Formula & Space group & Theory & Remark & Result \\
\hline
Ba$_4$PbBi$_3$O$_{12}$ & P-1, no. 2 & DFT-r2SCAN & - & unit cell volume 327.6 Å³; number of formula units Z 1 \\
ZnSnO$_2$ & P4mm, no. 99 & PBE+D3(BJ) & - & unit cell volume 67.06 Å³; number of atoms in the cell 4 \\
Hg4S3Te & Amm2 & DFT-r2SCAN & - & unit cell volume 452.8 Å³; number of formula units Z 2 \\
LaIrC$_2$ & Cmcm, no. 63 & DFT-r2SCAN & - & unit cell volume 231.8 Å³; number of atoms in the cell 16 \\
SiP & R-3m, no. 166 & vdW-DF2 & - & unit cell volume (hexagonal axes, 12 atoms) 270.3 Å³ \\
Cs$_2$RbMg$_3$H$_9$ & R-3m, no. 166 & PET-OMAD-S+D3(BJ) (machine-learned potential) & - & unit cell volume (hexagonal axes) 662.2 Å³; number of formula units Z 3 \\
LiAgAlGaS$_4$ & I-4, no. 82 & DFT-r2SCAN & - & unit cell volume 330.5 Å³; number of atoms in the cell 16 \\
Pb$_2$CoNbO$_6$ & Fm-3m, no. 225 & rSCAN & doubtful: the cells may be in different spin or electronic states, so their differences needn't come from the stated change & unit cell volume (40 atoms) 478.2 Å³ \\
HgCdTe$_2$ & Pbam, no. 55 & r2SCAN+rVV10 & - & unit cell volume 541.1 Å³; number of formula units Z 4 \\
La2AsSe & Pmmn & DFT-PBEsol & - & unit cell volume (Z = 2) 223.4 Å³; volume per atom 27.92 Å³ \\
TaNbN2 & Imm2 & PET-OMat-S (machine-learned potential) & - & unit cell volume 88.24 Å³; number of formula units Z 2 \\
Hf$_4$RuAlC$_2$ & P-6m2, no. 187 & HSE12s & - & unit cell volume 126.9 Å³; number of atoms in the cell 8 \\
Be$_2$RuPt & P4/mmm, no. 123 & PET-OMAD-S (machine-learned potential) & - & unit cell volume 43.20 Å³; number of atoms in the cell 4; volume per atom 10.80 Å³ \\
Pd$_{12}$Pt$_3$Al & P4/mmm, no. 123 & DFT-r2SCAN & - & unit cell volume (16 atoms) 237.8 Å³ \\
HfZrS$_4$ & P-1, no. 2 & r2SCAN+D3(BJ) & - & unit cell volume 538.4 Å³; number of formula units Z 4 \\
Th3Rh7Be2 & R-3m & DFT-r2SCAN & - & unit cell volume (hexagonal axes) 596.5 Å³; number of atoms in the cell 36 \\
NiAs-type MoN & P63/mmc & PET-MAD-S 1.6 (machine-learned potential) & - & unit cell volume (4 atoms) 39.99 Å³ \\
K2CdSnS4 & C2 & SevenNet-l3i5 (machine-learned potential) & - & unit cell volume (Z = 2) 479.1 Å³ \\
Cs$_2$SnCl$_2$I$_4$ & I4/mmm, no. 139 & SevenNet-l3i5+D3(BJ) (machine-learned potential) & - & unit cell volume 715.8 Å³; number of atoms in the cell 18; volume per atom 39.77 Å³ \\
HfZrGe$_2$O$_8$ & I-4, no. 82 & SevenNet-0+D3(BJ) (machine-learned potential) & - & unit cell volume 252.4 Å³; number of formula units Z 2; volume per atom 10.52 Å³ \\
Sc$_2$Co$_2$GeSi & P4mm, no. 99 & DFT-HSE06 & - & unit cell volume 92.09 Å³; number of atoms in the cell 6 \\
Hf$_2$NbB$_6$ & P6/mmm, no. 191 & DFT-r2SCAN & - & unit cell volume 86.68 Å³; number of atoms in the cell 9; volume per atom 9.632 Å³ \\
Zr$_6$CuSi$_2$ & P-62m, no. 189 & DFT-r2SCAN & - & unit cell volume 176.6 Å³; number of atoms in the cell 9 \\
Cr$_5$Fe$_3$ & Cmmm, no. 65 & SevenNet-l3i5 (machine-learned potential) & - & unit cell volume 187.2 Å³; number of formula units Z 2 \\
Ag2PdHg2Cl8 & C2/m & rVV10 & - & unit cell volume (26 atoms) 676.5 Å³; volume per atom 26.02 Å³ \\
Hg2Sb3Cl & C2/c & r2SCAN+rVV10 & - & unit cell volume 734.9 Å³; number of formula units Z 4; volume per atom 30.62 Å³ \\
Be2SeS & I-42d & HSEsol & - & unit cell volume 245.8 Å³; number of formula units Z 4; volume per atom 15.36 Å³ \\
Li$_2$ScMgSnSb & P3m1, no. 156 & DFT-HSE06 & - & unit cell volume (6 atoms) 125.2 Å³ \\
HfZrB$_4$ & Cmmm, no. 65 & DFT-r2SCAN & - & unit cell volume 257.5 Å³; number of formula units Z 4; volume per atom 10.73 Å³ \\
RbLiMoO4 & P31c & DFT-HSE06 & - & unit cell volume 258.4 Å³; number of formula units Z 2 \\
LuAlF6 & P21/c & DFT-r2SCAN & - & unit cell volume (16 atoms) 230.2 Å³; volume per atom 14.39 Å³ \\
Cu$_3$In & I4/mmm, no. 139 & TM & - & unit cell volume (Z = 2) 108.5 Å³ \\